Calculated properties

crystal, symmetry, case, theory, remark, formation energy with the Fermi level at midgap [eV]
Ca2BiF, P21/c, "interstitial Bi, in the growth that favours it most", r²SCAN+rVV10 with HSE06 band edges, -, 1.90
AgBi3O2(PO4)2, P1, "Ag on Bi's site, site 1a at 0.18 0.59 0.07, in equilibrium with the phases into which the crystal would decompose", r²SCAN with HSE06 band edges, further charges may be stable, -0.22
InPS4, I-4, "fluorine atom occupying a sulfur lattice site (F(S)), defect formation energy minimized over growth conditions", r²SCAN with HSE06 band edges, -, 1.30
norsethite BaMg(CO3)2, R-3c, "potassium atom occupying a barium lattice site (K(Ba)), defect formation energy minimized over growth conditions", r²SCAN with HSE06 band edges, further charges may be stable, -0.92